DFT results

crystal; space group; system; functional; minimum optical phonon frequency ω_min at the Γ point (imaginary modes negative) [cm-1]
Ca2H2O2ClBr; P3m1; -; SevenNet-0 (machine-learned potential); 50.37
GeBi2Te4; R-3m; +1.5% uniaxial strain along [1-100]; rVV10; -32.01